DFT results

Calculations on Co(SO<sub>4</sub>)F in No. 2 with r2SCAN+U yield an entropy of lattice vibrations at 50 K of 8.4 J/(mol K), an entropy of lattice vibrations at 100 K of 30.1 J/(mol K), an entropy of lattice vibrations at 200 K of 79.8 J/(mol K), an entropy of lattice vibrations at 298 K of 121.8 J/(mol K), an entropy of lattice vibrations at 600 K of 217.0 J/(mol K) and an entropy of lattice vibrations at 1000 K of 298.9 J/(mol K).
Calculations on Cd2InVAs4 in I-4 (+1.5% biaxial strain in the (001) plane, other dimensions held) with PBEsol+DMFT yield a Sommerfeld constant of 1.512 mJ/(mol K²).
With r2SCAN meta-GGA, we obtain for Lu<sub>5</sub>Ni<sub>2</sub>In<sub>4</sub> in No. 55 a hull distance of 0.0 meV per atom, a cohesive energy (E<sub>coh</sub>) of 4.26 eV/atom, a D(E<sub>F</sub>) of 0.51 per eV per atom, an unrenormalised electronic heat capacity coefficient of 13.3 mJ/(mol K²) and a crystallographic density D<sub>x</sub> of 10.06 g/cm³.
Calculations on Ti4HgGaN2 in P-6m2 with r2SCAN meta-GGA yield a hull distance of 4 meV per atom, a cohesive energy (E<sub>coh</sub>) of 5.18 eV/atom, a D(E<sub>F</sub>) of 0.45 per eV per atom, an unrenormalised electronic heat capacity coefficient of 8.40 mJ/(mol K²), a crystallographic density D<sub>x</sub> of 7.53 g/cm³ and a formation enthalpy with spin-orbit coupling of -1.245 eV/atom.
With PBEsol+DMFT, we obtain for LaSmRh<sub>4</sub>Si<sub>4</sub> in No. 65 (+0.5% equibiaxial strain in (010)) a Sommerfeld constant of 13.97 mJ/(mol K²).
When CuAl (body-centered orthorhombic) is measured, the density is 5.13 g/cm³. With r2SCAN meta-GGA, we obtain for CuAl in No. 11 a hull distance of 73 meV per atom, a cohesive energy (E<sub>coh</sub>) of 3.91 eV/atom, a D(E<sub>F</sub>) of 0.21 per eV per atom, an unrenormalised electronic heat capacity coefficient of 0.98 mJ/(mol K²) and a crystallographic density D<sub>x</sub> of 5.55 g/cm³.
With r2SCAN meta-GGA, we obtain for Cu<sub>4</sub>Te<sub>2</sub>SeS in No. 121 a hull distance of 9 meV per atom, a cohesive energy (E<sub>coh</sub>) of 3.36 eV/atom, a D(E<sub>F</sub>) of 0.62 per eV per atom, an unrenormalised electronic heat capacity coefficient of 11.60 mJ/(mol K²), a crystallographic density D<sub>x</sub> of 5.99 g/cm³ and a formation enthalpy with spin-orbit coupling of -0.163 eV/atom.
Calculations on Ba<sub>3</sub>Au<sub>2</sub> in No. 164 with r2SCAN meta-GGA yield a hull distance of 13 meV per atom, a cohesive energy (E<sub>coh</sub>) of 3.24 eV/atom, a D(E<sub>F</sub>) of 0.64 per eV per atom, an unrenormalised electronic heat capacity coefficient of 7.50 mJ/(mol K²), a crystallographic density D<sub>x</sub> of 7.08 g/cm³ and a formation enthalpy with spin-orbit coupling of -0.644 eV/atom.